Simulation summary

rhombohedral Cd1 Fe1 O12 P3 Ti1 in R3c by r2SCAN+U => conventional cell volume (hexagonal axes, Z = 6) 1368 Å³
rhombohedral As7 Cs2 Li1 in R3m by r2SCAN+rVV10 => cell volume (hexagonal axes) 928.8 Å³, number of formula units Z 3, volume per atom 30.96 Å³
TaZr3N4 in R-3m by DFT-LDA => unit cell volume (hexagonal axes) 270.3 Å³, number of atoms in the cell 24
C49 titanium disilicide in Cmcm by PET-OMat-S (machine-learned potential) => unit cell volume 172.7 Å³, number of formula units Z 4, volume per atom 14.39 Å³
cubic Fe3 Ge1 in Pm3̄m by r²SCAN => cell volume (Z = 1) 49.16 Å³, volume per atom 12.29 Å³
pyrochlore gadolinium ruthenate by r²SCAN => conventional cell volume (Z = 8) 1072 Å³
trigonal Al1 Ni2 Si2 in P3̄m1 by optB86b-vdW => unit-cell volume (Z = 1) 63.81 Å³, volume per atom 12.76 Å³
rhombohedral Hf1 O6 Sn1 Zn2 in R3 by r²SCAN => unit cell volume (hexagonal axes, 30 atoms) 342.2 Å³
trigonal K2 S1 Se3 Ta2 in P3m1 by HSE => unit cell volume 173.6 Å³, number of formula units Z 1
orthorhombic Nb1 Pd3 Pt5 in Imm2 by GGA-PBEsol => unit cell volume (Z = 2) 269.0 Å³
rhombohedral Ca1 Si1 Te3 in R3m by optB88-vdW => unit-cell volume (hexagonal axes, 15 atoms) 457.3 Å³, volume per atom 30.49 Å³
monoclinic Ba1 Fe2 O6 Ti1 in Cm by r2SCAN+U => volume of the unit cell (Z = 16) 1906 Å³
zinc blende aluminum monophosphide in F4̄3m by GFN1-xTB (tight binding) => cell volume 171.9 Å³, number of formula units Z 4
hexagonal ordered Cd₀.₅Hg₀.₅O in P6₃/mmc by vdW-DF2 => unit cell volume (8 atoms) 147.3 Å³, volume per atom 18.41 Å³
TaNbCu3Ag3 in P4mm by PET-OMAD-S (machine-learned potential) => volume of the unit cell (Z = 1) 119.0 Å³
orthorhombic As1 Ba1 F1 in Cmcm by r²SCAN => unit cell volume (12 atoms) 288.2 Å³